Ca2AgCu4As3 (C222), Se substituting for As (4-fold site), 1 in 9 / r2SCAN+SOC / density of states within about 0.4 eV of the Fermi energy: 0.277 states/eV per atom
barium vanadium sulfide (BaVS₃) (#9), temperature: 300 K / DFT (r2SCAN) / a-axis phonon thermal conductivity κph: 0.86 W/(m·K) / lattice thermal conductivity κl in the b direction: 0.83 W/(m·K) / c-axis lattice thermal conductivity: 1.8 W/(m·K)
Ba4BiSbN (I4mm) / r2SCAN+rVV10 / magnetic moment: 0.10 μB per atom
Cu₂HgS₂Se₂Si (#5), (100) facet / DFT (r2SCAN) / surface ionization energy: 5.00 eV
copper tungsten selenide (Cu₂WSe₄) (#121) / r2SCAN and r2SCAN+rVV10 / ωLO,max: 308 cm⁻¹
BiI₆MgTl (#149) / MACE-MPA-0 (machine-learned potential) / lowest zone-center optical phonon frequency (negative if imaginary): 19.58 cm⁻¹
Mn₂Sb₃Te (#6) / DFT (r2SCAN) / DOS(EF): 0.39 per eV per atom
AgSc₂Zn (#51), +1.5% equibiaxial strain in (001) / DFT (r2SCAN) (remark: doubtful) / minimum distance from Zn to its nearest neighbors: 2.865 angstrom / maximum distance from Zn to its first-shell neighbors: 3.420 angstrom
Ta4FeNi (P4/mcc) / DFT (r2SCAN) / Fe–Fe nearest-neighbor distance: 2.45 angstrom / Ni–Ni nearest-neighbor distance: 2.45 angstrom / distance between the nearest tantalum and iron atoms: 2.62 angstrom
Au₂BaSbSn (#119) / r2SCAN+rVV10 / real permittivity ε′ at 633 nm: -6.2 / imaginary part of the dielectric function at 633 nm: 9.8
MnAlSiO5 (Pnnm) / r2SCAN+U / dω_max/dP: 5.8 cm-1/GPa / mode Grüneisen parameter of the highest-frequency phonon: 0.73 / lowest mode gamma of vibrations at 50 cm-1 or higher: -2.5 / modulus of volume elasticity: 132 GPa
Sc2Pt6B (R-3m) / DFT (r2SCAN) / distance between the nearest platinum and boron atoms: 2.11 angstrom / distance between the nearest scandium and platinum atoms: 2.84 angstrom
BiBr₂F (#71) / r2SCAN+rVV10 / Bader partial charge averaged over Bi sites: 1.80 e / Bader partial charge averaged over Br sites: -0.51 e / Bader partial charge averaged over F sites: -0.77 e
IrP₂RhSr (#154) / DFT (r2SCAN) / ab-plane effective electron mass: 1.7 m_e / conduction-band effective mass along c: 1.1 m_e
CaAg2PuCl8 (P2/m) / r2SCAN+U / E above hull: 25 meV per atom / volumetric mass density: 3.97 g/cm3
At₃FeO₉ (#173), 57Fe Mössbauer spectroscopy / DFT (r2SCAN) / δIS (Fe, rel. to α-Fe): 0.47 mm/s / iron quadrupole splitting Δ: 0.00 mm/s / main component Vzz of the EFG tensor at Fe: 0.006 ×10²¹ V/m² / EFG asymmetry (Fe): 0.00 / sphere-integrated spin moment of Fe: 3.89 μ_B
yttrium metaborate (YB₃O₆) (#72), substitutional Mg impurity at the Y site (MgY) / r2SCAN with HSE06 band edges (remark: further charges may be stable) / (−1/0) charge transition level above the VBM: 1.37 eV / (−1/0) charge transition level below the CBM: 5.56 eV
L21 Fe₂GeTi / DFT (r2SCAN) / E_form: -0.31 eV/atom
C₁₂H₂₂IPSi (#4) / r2SCAN+rVV10 / Bader partial charge averaged over Si sites: 2.90 e / Bader partial charge averaged over C sites: -0.53 e / Bader partial charge averaged over P sites: 2.84 e / Bader partial charge averaged over H sites: 0.06 e / Bader partial charge averaged over I sites: -0.74 e
In₃Zr, (100) thin film, ≈11 Å thick, In → Al substitution at the outermost In sites / hybrid DFT (HSE06) / workfunction: 4.15 eV
AsBaMgPSr (#36) / r2SCAN and r2SCAN+rVV10 (remark: signs depend on the cell's orientation) / electronic contribution to the Pockels coefficient r33: 2.00 pm/V / electronic contribution to the Pockels coefficient r13: -0.29 pm/V / electronic contribution to the Pockels coefficient r42: -0.06 pm/V / electronic contribution to the Pockels coefficient r51: -0.29 pm/V / electronic contribution to the Pockels coefficient r23: -0.06 pm/V
Au₃CaSi (#129) / DFT (r2SCAN) / main component Vzz of the EFG tensor at Ca: 0.81 ×10²¹ V/m² / EFG asymmetry (Ca): 0.00 / absolute value of the nuclear quadrupole coupling constant of calcium: 0.798 MHz / highest ν_NQR(Ca): 0.171 MHz / EFG asymmetry (Si): 0.00
GaGeMn₂ (#107) / PBEsol+DMFT at 600 K with a fixed double counting / percentage of magnetic-ion-derived states at the poorer edge of the DMFT gap Eg, reported as 0 if Eg is zero or set by a wide band: 0.00 % / mean persistent Mn moment (DMFT): 2.82 μ_B
Hf–Nb–O glass (17.4 at.% Hf, 13.7 at.% Nb and 68.9 at.% O) / r2SCAN+rVV10 (remark: a learned potential made the glass) / harmonic specific heat at 100 K: 0.143 J/g·K / harmonic specific heat at 150 K: 0.213 J/g·K / harmonic specific heat at 200 K: 0.267 J/g·K / harmonic specific heat at 250 K: 0.309 J/g·K / harmonic specific heat at room temperature: 0.339 J/g·K / harmonic specific heat at 400 K: 0.379 J/g·K
CdO₆SiZn₃ (#160) / DFT (PBEsol) / E_form: -1.43 eV/atom
GeRh₂Ti (#139) / DFT (r2SCAN) / main component Vzz of the EFG tensor at Ge: 1.88 ×10²¹ V/m² / EFG asymmetry (Ge): 0.00 / absolute value of the nuclear quadrupole coupling constant of germanium: 8.91 MHz / highest ν_NQR(Ge): 1.49 MHz
Mn₈O₃₀Sr₁₃ (#2) / r2SCAN+U / shear modulus: 60 GPa / Young's modulus: 152 GPa
GeK₂MgTe₄ (#121) / the study of doping limits (r2SCAN+rVV10, against HSE06's band edges) / p-type Fermi level limit above Ev: 0.23 eV / n-type Fermi-level limit below EC: -0.27 eV / larger of the n-type and p-type doping limits: 0.23 eV
BiRh2O5 (Pnma) / hybrid DFT (HSE06) / calculated bandgap energy: 0.00 eV
SiGe4C (Cm) / hybrid DFT (HSE06) / density of states within about 0.4 eV of the Fermi energy: 0.024 states/eV per atom / maximum phonon frequency at Γ (simulation cell): 666.7 cm⁻¹ / alloy formation enthalpy from the Imm2 parent compounds Si₅C and Ge₅C: 35.52 meV per atom
Si₄N₂O₅ glass, substitutional Y impurity at the Si site (YSi), averaged over sites / DFT (r2SCAN) (remark: the same calculation in HSE06 failed its lab check in oxides; a learned potential made the glass) / (−1/0) charge transition level above the VBM: 0.89 eV
dicesium lithium hexacyanochromate(III) (Cs₂LiCr(CN)₆) (#225) / DFT (r2SCAN) / Cs 5p orbital occupancy per atom: 6.0 / DOS-weighted average of E − E_VBM over occupied Cs 5p states: -6.87 eV / Cr 3d orbital occupancy per atom: 4.6 / DOS-weighted average of E − E_VBM over occupied Cr 3d states: -1.63 eV / C 2p orbital occupancy per atom: 2.6 / DOS-weighted average of E − E_VBM over occupied C 2p states: -2.67 eV